Computed values

compound	space group	case	method	remark	E_form [eV/atom]	observed
Sc3Zn	I4/mmm, #139	-	AM05	-	-0.05	-
BiMg16Si7O31F	Cm, #8	-	r2SCAN0	-	-2.95	-
Ba2AgCuBi2	P-6m2	-	MS2	doubtful: it includes the strain energy of another functional's geometry	-0.62	-
Ag3In	I4/mmm	-	PBEsol	-	-0.07	-
Ga5AlAs2Sb4	C2	-	PBEsol	-	-0.18	-
SrCaMgH6	P-3m1, #164	2 + 2 superlattice	LDA	-	-0.58	-
Nd2Te3	Pnma, #62	-	r2SCAN+rVV10, corrected for spin-orbit coupling	-	-1.73	Nd2Te3 (phase not stated): formation enthalpy = -190 kcal/mol, or -1.65 eV/atom (298 K)
Rb2KCdBr5	I4/mcm, #140	-	r2SCAN+rVV10	-	-1.65	-
DyNi4B	P6/mmm, #191	-	r2SCAN	-	-0.49	-
RhTh3Te2	P4/mmm, #123	-	r2SCAN+rVV10	-	-0.95	-
TaNb2WGa2	P4mm	1 + 1 superlattice	HSE06	doubtful: it includes the strain energy of another functional's geometry	-0.17	-
chalcopyrite MnGeP2	-	-	AM05	-	-0.03	-
ZrRu4Ga3	P4/mmm	-	TM	-	-0.53	-
Ca2AgAu	Pmc21	-	r2SCAN	-	-0.58	-
MgFeRh14	P4/mmm, #123	-	r2SCAN	-	-0.08	-
YMnC2	P63/mmc, #194	-	r2SCAN	-	-0.32	-
Ca8BiAsTe4Br2	C222, #21	-	HSE06	-	-1.69	-
Co3Ir2Si5	C2/m, #12	-	LDA	doubtful: it includes the strain energy of another functional's geometry	-0.50	-
PdBi2	I4/mcm, #140	-	r2SCAN	-	-0.13	-
Sc5Ga2As2	Cmce, #64	-	r2SCAN	-	-1.07	-
KCuTeS3	Cmcm, #63	-	r2SCAN	-	-0.45	-
RhPdZnAl	P4mm	-	r2SCAN	-	-0.83	-
CsAcTe2	R-3m	-	r2SCAN+D4+SOC	doubtful: it includes the strain energy of another functional's geometry	-1.77	-
Pt3B	Imm2	-	r2SCAN	-	-0.18	-